First-principles data

Task: estimate the r2SCAN result for Ag16Sr6N in Im-3m, no. 229.
Answer: formation energy relative to the convex hull 0.0 meV per atom, E_coh 2.96 eV/atom, Fermi-level density of states 0.30 per eV per atom, Sommerfeld parameter γ from the bare DOS at E_F 16.3 mJ/(mol K²) and ρ 7.42 g/cm^3